{"formula": "Hf3NbRu4", "sg": "Pmmm", "xc": "r²SCAN", "elastic modulus c44 [GPa]": 119, "elastic modulus c55 [GPa]": 84.4, "elastic modulus c66 [GPa]": 83.6}
{"formula": "SrLaC4", "sg": "C2/m, No. 12", "xc": "r²SCAN", "elastic modulus c46 [GPa]": 17.6}
{"formula": "Co(H2PO4)2·2H2O", "sg": "P21/c, No. 14", "xc": "r2SCAN+U+rVV10", "elastic modulus c46 [GPa]": -0.6}
{"formula": "IrIn2", "sg": "I4/mcm, No. 140", "xc": "r²SCAN", "elastic modulus c11 [GPa]": 145, "elastic modulus c12 [GPa]": 97.4, "elastic modulus c13 [GPa]": 46.1, "elastic modulus c33 [GPa]": 160, "elastic modulus c44 [GPa]": 44.2, "elastic modulus c66 [GPa]": 49.7}
{"formula": "La2Ag2Ga3", "sg": "C2/m, No. 12", "xc": "r²SCAN", "elastic modulus c11 [GPa]": 114, "elastic modulus c12 [GPa]": 52.8, "elastic modulus c13 [GPa]": 47.0, "elastic modulus c22 [GPa]": 126, "elastic modulus c23 [GPa]": 38.2, "elastic modulus c33 [GPa]": 102}
{"formula": "defect chalcopyrite HgAl2Te4", "xc": "r2SCAN+rVV10 and r2SCAN", "elastic modulus c16 [GPa]": 0.3}
{"formula": "Co2ZnB", "sg": "C2/m, No. 12", "xc": "r²SCAN", "elastic modulus c44 [GPa]": 82.4, "elastic modulus c55 [GPa]": 90.1, "elastic modulus c66 [GPa]": 142, "elastic modulus c15 [GPa]": 24.2, "elastic modulus c25 [GPa]": -3.7, "elastic modulus c35 [GPa]": 3.6}
{"formula": "Fe7(HPO4)4(PO4)2", "sg": "P-1", "xc": "r2SCAN+U", "elastic modulus c11 [GPa]": 182, "elastic modulus c12 [GPa]": 65.5, "elastic modulus c13 [GPa]": 49.9, "elastic modulus c22 [GPa]": 178, "elastic modulus c23 [GPa]": 80.0, "elastic modulus c33 [GPa]": 145}
{"formula": "LaPdF7", "sg": "P21/c, No. 14", "xc": "r²SCAN", "elastic modulus c44 [GPa]": 44.4, "elastic modulus c55 [GPa]": 35.9, "elastic modulus c66 [GPa]": 28.5, "elastic modulus c15 [GPa]": 19.3, "elastic modulus c25 [GPa]": -11.1, "elastic modulus c35 [GPa]": 4.2}
{"formula": "Y4SnAsTe2", "sg": "P2/m", "xc": "r2SCAN+rVV10", "elastic modulus c11 [GPa]": 121, "elastic modulus c12 [GPa]": 34.6, "elastic modulus c13 [GPa]": 45.6, "elastic modulus c22 [GPa]": 121, "elastic modulus c23 [GPa]": 46.5, "elastic modulus c33 [GPa]": 104}
{"formula": "Sr2CoIrO6", "sg": "P-1, No. 2", "xc": "r2SCAN+U", "elastic modulus c11 [GPa]": 207, "elastic modulus c12 [GPa]": 127, "elastic modulus c13 [GPa]": 96.8, "elastic modulus c22 [GPa]": 207, "elastic modulus c23 [GPa]": 105, "elastic modulus c33 [GPa]": 250}
{"formula": "Ag3NbTe2S2", "sg": "Cmm2, No. 35", "xc": "r2SCAN+rVV10", "elastic modulus c11 [GPa]": 52.5, "elastic modulus c12 [GPa]": 21.7, "elastic modulus c13 [GPa]": 12.4, "elastic modulus c22 [GPa]": 44.7, "elastic modulus c23 [GPa]": 11.6, "elastic modulus c33 [GPa]": 51.0}
{"formula": "Sc4FeBi", "sg": "C2/c, No. 15", "xc": "r²SCAN", "elastic modulus c44 [GPa]": 33.8, "elastic modulus c55 [GPa]": 28.3, "elastic modulus c66 [GPa]": 3.4, "elastic modulus c15 [GPa]": 17.7, "elastic modulus c25 [GPa]": -1.8, "elastic modulus c35 [GPa]": -9.2}
{"formula": "Y2AlGe", "sg": "Amm2, No. 38", "xc": "r²SCAN", "elastic modulus c11 [GPa]": 159, "elastic modulus c12 [GPa]": 51.2, "elastic modulus c13 [GPa]": 28.0, "elastic modulus c22 [GPa]": 122, "elastic modulus c23 [GPa]": 43.6, "elastic modulus c33 [GPa]": 166}
{"formula": "BaCr5Se8", "sg": "C2/m", "xc": "r²SCAN", "elastic modulus c46 [GPa]": 6.7}
{"formula": "NbW2", "sg": "Fmmm, No. 69", "xc": "r²SCAN", "elastic modulus c11 [GPa]": 457, "elastic modulus c12 [GPa]": 172, "elastic modulus c13 [GPa]": 175, "elastic modulus c22 [GPa]": 408, "elastic modulus c23 [GPa]": 218, "elastic modulus c33 [GPa]": 409}